Crystal	Space group	Theory	G₀W₀ mean hole effective mass mh* [m₀]
tetragonal In2GeS	I-42d	G0W0 from r²SCAN, with spin-orbit coupling where it matters, averaged at 300 K, over all directions	1.17